{"compound": "Ti6InGaN2", "space_group": "Fm-3m, cubic", "method": "LDA", "cell volume V (40 atoms) [Å³]": 541.0}
{"compound": "alpha-tetrafluoromethane", "method": "rev-vdW-DF2", "remark": "doubtful: two programs disagree under rev-vdW-DF2", "conventional cell volume [Å³]": 266.5, "number of atoms in the cell": 20, "volume per atom [Å³]": 13.32}
{"compound": "Rb2NaRhF6", "space_group": "Fm-3m, cubic", "method": "optB88-vdW", "cell volume [Å³]": 618.7, "number of formula units Z": 4}
{"compound": "LaAg4Zn2", "space_group": "I4/mmm, tetragonal", "method": "PBEsol", "unit-cell volume [Å³]": 257.9, "number of formula units Z": 2}
{"compound": "CsRb3Na2O6", "space_group": "Pmm2, orthorhombic", "method": "PBEsol", "unit-cell volume [Å³]": 484.1, "number of atoms in the cell": 24, "volume per atom [Å³]": 20.17}
{"compound": "MnSn2", "space_group": "I4/mcm", "method": "r2SCAN", "unit cell volume [Å³]": 519.8, "number of atoms in the cell": 24}
{"compound": "Ca7ZnGe16O40", "space_group": "Cm, monoclinic", "method": "r2SCANh", "cell volume (128 atoms) [Å³]": 1364}
{"compound": "WTi5C4Si2", "space_group": "P3m1, trigonal", "method": "r2SCAN", "conventional cell volume [Å³]": 143.1, "number of formula units Z": 1}
{"compound": "LaBi2O4Cl", "space_group": "P4/mmm", "method": "r2SCAN+rVV10", "unit-cell volume (Z = 1) [Å³]": 140.6}
{"compound": "LuRe3B2", "space_group": "P6/mmm", "method": "r2SCAN", "volume of the conventional unit cell (Z = 1) [Å³]": 81.30}
{"compound": "AgAl", "space_group": "P2/m, monoclinic", "method": "PBEsol", "unit-cell volume [Å³]": 97.10, "number of formula units Z": 3}
{"compound": "AuCOBr", "space_group": "Pmmn", "method": "r2SCAN+D3(BJ)+SOC", "conventional cell volume [Å³]": 194.8, "number of atoms in the cell": 8}
{"compound": "lithium gallium sulfide", "space_group": "Cm, monoclinic", "method": "vdW-DF3-opt1", "cell volume V (8 atoms) [Å³]": 141.7}
{"compound": "Y2Pd3Ge4", "space_group": "Cmce, orthorhombic", "method": "r2SCAN", "volume of the unit cell [Å³]": 648.7, "number of atoms in the cell": 36}
{"compound": "calcium peroxide", "space_group": "Immm, orthorhombic", "method": "r2SCAN", "conventional cell volume [Å³]": 76.84, "number of formula units Z": 2}
{"compound": "CsPrHgTe3", "space_group": "Cmcm, orthorhombic", "method": "r2SCAN+rVV10", "cell volume [Å³]": 919.2, "number of formula units Z": 4}